DFT results

| Formula | Symmetry | Functional | Result |
|---|---|---|---|
| Ba₃O₂P₂Se₆ | P3̄m1 | DFT (PBEsol) | unit cell volume 347.6 Å³; number of formula units Z 1; volume per atom 26.74 Å³ |
| CuKMn₃S₄ | Cmme | DFT (PBE) | cell volume (36 atoms) 830.9 Å³ |
| CoN₄Sc₂V | P1̄ | HSE06 hybrid DFT | unit cell volume 164.3 Å³; number of atoms in the cell 16 |
| Ga₂LaPdPt₂ | P3̄m1 | r2SCAN meta-GGA | cell volume V (Z = 1) 112.6 Å³ |
| Cd₂MgO₆Zn₃ | Cm | r2SCAN meta-GGA | volume of the conventional unit cell 317.9 Å³; number of atoms in the cell 24 |
| defect chalcopyrite CdIn₂Se₄ | I4̄ | SevenNet-l3i5 (machine-learned potential) | conventional cell volume 426.5 Å³; number of formula units Z 2; volume per atom 30.46 Å³ |
| SSe₃W₂ | P3m1 | GFN1-xTB (tight binding) | volume of the unit cell (6 atoms) 109.9 Å³ |
| IrRhSe₆Sr | P312 | DFT-LDA | unit cell volume (9 atoms) 208.5 Å³; volume per atom 23.17 Å³ |
| CePtSi | P6₃/mmc | vdW-DF2 | cell volume 135.2 Å³; number of formula units Z 2 |
| Gd₂O₉Th₃ | P3̄m1 | r2SCAN meta-GGA | unit cell volume 203.0 Å³; number of atoms in the cell 14 |
| NaO₂V | R3̄m | r2SCAN meta-GGA | unit cell volume (hexagonal axes) 123.7 Å³; number of atoms in the cell 12 |
| CrS₂Tl | R3m | HSE06+D3 | unit cell volume (hexagonal axes) 241.7 Å³; number of atoms in the cell 12 |
| Al₄GaP₅ | Imm2 | GFN1-xTB (tight binding) | volume of the conventional unit cell (20 atoms) 432.5 Å³ |
| Ge₂SSe₃Sn₂ | Pm | r²SCAN+rVV10 | unit cell volume 198.5 Å³; number of atoms in the cell 8 |
| CSi | Imm2 | DFT (PBEsol) | conventional cell volume 129.8 Å³; number of formula units Z 6 |
| Ge₂SbScTe₅ | P3m1 | DFT-LDA | volume of the unit cell 250.2 Å³; number of formula units Z 1 |